First-principles data

## C13H22O4 (space group P-1, No. 2)
r2SCAN+rVV10 results
volume of the conventional unit cell: 618.5 Å³
number of formula units Z: 2

## MgZn3S3Se (space group Cm, No. 8)
PET-MAD-S 1.6 (machine-learned potential) results
volume of the conventional unit cell: 338.5 Å³
number of formula units Z: 2

## LuPtSi (space group P-62m, No. 189)
r2SCAN results
volume of the conventional unit cell: 155.6 Å³
number of formula units Z: 3
volume per atom: 17.29 Å³

## AcIrSe3 (space group Pnma, No. 62)
r2SCAN+rVV10 results
volume of the conventional unit cell: 466.8 Å³
number of formula units Z: 4

## WZ gallium arsenide
WC results
volume of the conventional unit cell (4 atoms): 92.04 Å³
volume per atom: 23.01 Å³

## ScP2 (space group P6/mmm)
PET-OMAD-S (machine-learned potential) results
volume of the conventional unit cell (3 atoms): 47.99 Å³
volume per atom: 16.00 Å³

## AgAu2AsS4 (space group I-42m, No. 121)
PBEsol results
volume of the conventional unit cell (16 atoms): 347.2 Å³
volume per atom: 21.70 Å³

## BN (boron nitride) (space group P6_3/mmc, No. 194)
LDA results
volume of the conventional unit cell (4 atoms): 21.06 Å³

## SnTiO3 (space group P2_1/m, No. 11)
PET-MAD-S 1.6 (machine-learned potential) results
volume of the conventional unit cell: 146.4 Å³
number of formula units Z: 2

## V6PtSi (space group Pm-3, No. 200)
PBEsol results
volume of the conventional unit cell: 104.3 Å³
number of formula units Z: 1

## CaIn4 (space group C2/m)
r2SCAN+rVV10 results
volume of the conventional unit cell (20 atoms): 540.4 Å³

## TaS2 (tantalum disulfide) (space group Pa-3, No. 205)
rVV10 results
volume of the conventional unit cell (12 atoms): 229.8 Å³

## Zr3CoZn2 (space group P4/mmm, No. 123)
LDA results
remark: not the ground state; doubtful
volume of the conventional unit cell (6 atoms): 98.35 Å³
volume per atom: 16.39 Å³

## MnRh4Ga3 (space group R-3m)
r2SCAN results
volume of the conventional unit cell (hexagonal axes, Z = 3): 326.4 Å³

## LiSrSb (space group P6_3/mmc, No. 194)
HSE06 results
volume of the conventional unit cell (6 atoms): 168.2 Å³

## ordered In0.5Ga0.5P0.5Sb0.5 (space group P3m1, No. 156)
PBE results
volume of the conventional unit cell: 113.4 Å³
number of atoms in the cell: 4

## CaAlGa3O7 (space group P1, No. 1)
r2SCAN results
remark: doubtful: the cell isn't fully relaxed
volume of the conventional unit cell: 318.0 Å³
number of atoms in the cell: 24
volume per atom: 13.25 Å³

## U2Mo (space group P6/mmm)
r2SCAN results
volume of the conventional unit cell: 54.15 Å³
number of atoms in the cell: 3
volume per atom: 18.05 Å³

## SrTi3O7 (space group P2_1/m, No. 11)
PBEsol results
volume of the conventional unit cell: 265.7 Å³
number of formula units Z: 2
volume per atom: 12.08 Å³

## Ca2MgN6C6O6 (space group R-3, No. 148)
HSE06 results
volume of the conventional unit cell (hexagonal axes, 63 atoms): 641.0 Å³

## ZrZn2Al (space group P4/mmm)
r2SCAN results
volume of the conventional unit cell: 66.08 Å³
number of formula units Z: 1

## gamma-Ni31Si12
HSE06 results
volume of the conventional unit cell: 456.7 Å³
number of formula units Z: 1

## CsRb3AuBr3 (space group Amm2, No. 38)
BEEF-vdW results
volume of the conventional unit cell: 755.0 Å³
number of formula units Z: 2
volume per atom: 47.19 Å³

## BaZrTe3 (space group P63/mmc)
PBEsol results
volume of the conventional unit cell (Z = 2): 328.4 Å³